DFT results

[PBEsol on HSE06 bands + spin-orbit coupling] AlBAs2 in R3m, -2% uniaxial strain along [1-100]: electron mobility at 300 K (mean over directions) = 628.8 cm²/(V s), electron mobility at 300 K (across the stress, on average) = 699.6 cm²/(V s)